Calculated properties

r2SCAN+U run on namansilite (NaMnSi2O6) finished: bulk over shear modulus = 1.86, longitudinal sound speed = 7.86 km/s, transverse sound speed = 4.40 km/s, mean sound speed = 4.90 km/s, Debye temperature = 663 K, minimum lattice thermal conductivity = 1.9 W/(m K)
r2SCAN+rVV10 run on La6AlSe5 [C2/m, no. 12] (remark: metallic, and in good metals electrons carry most of the heat) finished: bulk over shear modulus = 1.89, longitudinal sound speed = 4.38 km/s, transverse sound speed = 2.44 km/s, mean sound speed = 2.72 km/s, Debye temperature = 263 K, minimum lattice thermal conductivity = 0.55 W/(m K)
r2SCAN run on Sc2Zr3 [R-3m, no. 166] (remark: metallic, and in good metals electrons carry most of the heat) finished: bulk over shear modulus = 2.56, longitudinal sound speed = 4.63 km/s, transverse sound speed = 2.34 km/s, mean sound speed = 2.63 km/s, Debye temperature = 272 K, minimum lattice thermal conductivity = 0.63 W/(m K)
r2SCAN run on MoNiIr2 [Pmmn, no. 59] (remark: metallic, and in good metals electrons carry most of the heat) finished: bulk over shear modulus = 2.36, longitudinal sound speed = 5.54 km/s, transverse sound speed = 2.88 km/s, mean sound speed = 3.23 km/s, Debye temperature = 403 K, minimum lattice thermal conductivity = 1.1 W/(m K)
r2SCAN run on ordered LaCu2As0.5P1.5 [P-4m2, no. 115] (remark: metallic, and in good metals electrons carry most of the heat) finished: bulk over shear modulus = 2.45, longitudinal sound speed = 4.96 km/s, transverse sound speed = 2.55 km/s, mean sound speed = 2.86 km/s, Debye temperature = 330 K, minimum lattice thermal conductivity = 0.84 W/(m K)
r2SCAN run on Mg3In2Sn6 [P-1, no. 2] (remark: metallic, and in good metals electrons carry most of the heat) finished: bulk over shear modulus = 6.40, longitudinal sound speed = 2.89 km/s, transverse sound speed = 1.04 km/s, mean sound speed = 1.18 km/s, Debye temperature = 119 K, minimum lattice thermal conductivity = 0.32 W/(m K)
r2SCAN+rVV10 run on Sr3AlBi3 [Cmce, no. 64] finished: bulk over shear modulus = 1.85, longitudinal sound speed = 3.13 km/s, transverse sound speed = 1.75 km/s, mean sound speed = 1.95 km/s, Debye temperature = 176 K, minimum lattice thermal conductivity = 0.34 W/(m K)
r2SCAN run on Mg3Cu2Ga4 [C2/m] (remark: metallic, and in good metals electrons carry most of the heat) finished: bulk over shear modulus = 2.41, longitudinal sound speed = 4.56 km/s, transverse sound speed = 2.36 km/s, mean sound speed = 2.64 km/s, Debye temperature = 307 K, minimum lattice thermal conductivity = 0.79 W/(m K)
r2SCAN run on MgZrPd4Zn2 [P4/mmm, no. 123] (remark: metallic, and in good metals electrons carry most of the heat) finished: bulk over shear modulus = 5.17, longitudinal sound speed = 4.44 km/s, transverse sound speed = 1.74 km/s, mean sound speed = 1.98 km/s, Debye temperature = 236 K, minimum lattice thermal conductivity = 0.71 W/(m K)
r2SCAN run on Ca2Pt5P2 [P4/mmm, no. 123] (remark: metallic, and in good metals electrons carry most of the heat) finished: bulk over shear modulus = 2.70, longitudinal sound speed = 4.21 km/s, transverse sound speed = 2.09 km/s, mean sound speed = 2.35 km/s, Debye temperature = 274 K, minimum lattice thermal conductivity = 0.72 W/(m K)
r2SCAN+rVV10 run on LaAgSnTe3 [P21/m, no. 11] finished: bulk over shear modulus = 1.84, longitudinal sound speed = 3.21 km/s, transverse sound speed = 1.80 km/s, mean sound speed = 2.01 km/s, Debye temperature = 189 K, minimum lattice thermal conductivity = 0.38 W/(m K)
r2SCAN run on Gd3ScO [Pm-3m, no. 221] (remark: metallic, and in good metals electrons carry most of the heat) finished: bulk over shear modulus = 1.81, longitudinal sound speed = 3.85 km/s, transverse sound speed = 2.17 km/s, mean sound speed = 2.42 km/s, Debye temperature = 250 K, minimum lattice thermal conductivity = 0.55 W/(m K)
r2SCAN run on MgAl2Ge2 [P-3m1, no. 164] finished: bulk over shear modulus = 1.75, longitudinal sound speed = 5.59 km/s, transverse sound speed = 3.18 km/s, mean sound speed = 3.54 km/s, Debye temperature = 390 K, minimum lattice thermal conductivity = 0.91 W/(m K)
r2SCAN run on NbMo4Ir5 [P4/mmm, no. 123] (remark: metallic, and in good metals electrons carry most of the heat) finished: bulk over shear modulus = 1.82, longitudinal sound speed = 5.89 km/s, transverse sound speed = 3.32 km/s, mean sound speed = 3.69 km/s, Debye temperature = 446 K, minimum lattice thermal conductivity = 1.1 W/(m K)
r2SCAN run on AlVO4 [Cmcm, no. 63] finished: bulk over shear modulus = 1.61, longitudinal sound speed = 7.81 km/s, transverse sound speed = 4.55 km/s, mean sound speed = 5.05 km/s, Debye temperature = 681 K, minimum lattice thermal conductivity = 1.9 W/(m K)
r2SCAN run on FePd5 [R32, no. 155] (remark: metallic, and in good metals electrons carry most of the heat) finished: bulk over shear modulus = 3.51, longitudinal sound speed = 4.79 km/s, transverse sound speed = 2.18 km/s, mean sound speed = 2.46 km/s, Debye temperature = 299 K, minimum lattice thermal conductivity = 0.85 W/(m K)